First-principles data

TiGa7 in Fm-3m / PBEsol / unit cell volume: 524.9 Å³ / number of atoms in the cell: 32 / volume per atom: 16.40 Å³
ZnSiN2 in Pca21 / r2SCAN / unit cell volume (Z = 8): 328.0 Å³
ordered TiSi<sub>0.5</sub>Ge<sub>0.5</sub> in Pmma / PET-MAD-S 1.6 (machine-learned potential) (remark: doubtful: it relaxed to a cell whose proportions differ from the given one's by over 8%) / unit cell volume: 135.7 Å³ / number of atoms in the cell: 8
Ga2RuOS2 in Pc / r²SCAN+rVV10 / unit cell volume: 1290 Å³ / number of atoms in the cell: 72 / volume per atom: 17.91 Å³
NbNi<sub>5</sub>Mo<sub>6</sub> in Immm / r2SCAN / unit cell volume: 330.2 Å³ / number of formula units Z: 2
Cs<sub>2</sub>ZrF<sub>6</sub> in P-3m1 / PET-MAD-S 1.6 (machine-learned potential) / unit cell volume (Z = 1): 175.6 Å³
ScLiGa<sub>2</sub> in R-3m / r2SCAN / unit cell volume (hexagonal axes, 12 atoms): 210.4 Å³
ordered BiSe<sub>0.5</sub>S<sub>1.5</sub> in Cmc2<sub>1</sub> / vdW-DF-cx / unit cell volume: 596.4 Å³ / number of atoms in the cell: 24
MgIn in P4/mmm / PET-OMat-S (machine-learned potential) (remark: doubtful: it relaxed to a cell whose proportions differ from the given one's by over 8%) / unit cell volume: 46.94 Å³ / number of formula units Z: 1
TaPt<sub>3</sub> in Pm-3m / MS2 / unit cell volume (Z = 1): 61.28 Å³
SnMo<sub>3</sub>S<sub>6</sub>Te<sub>2</sub> in P3m1 / r²SCAN+D3(BJ) / unit cell volume: 248.0 Å³ / number of atoms in the cell: 12 / volume per atom: 20.67 Å³
CsMnBr<sub>3</sub> in P6<sub>3</sub>/mmc / optB88-vdW / unit cell volume (10 atoms): 318.7 Å³
RbB<sub>3</sub>O<sub>5</sub> in P4<sub>1</sub> / r2SCAN / unit cell volume: 516.2 Å³ / number of formula units Z: 4
ZrV<sub>2</sub>Mo<sub>3</sub> in Cmmm / r2SCAN / unit cell volume (Z = 2): 188.5 Å³
MoVN2 in P4/mmm / PET-OMAD-S (machine-learned potential) / unit cell volume (Z = 1): 36.97 Å³
InAlO<sub>3</sub> in Pm-3m / PBEsol / unit cell volume: 49.72 Å³ / number of atoms in the cell: 5 / volume per atom: 9.943 Å³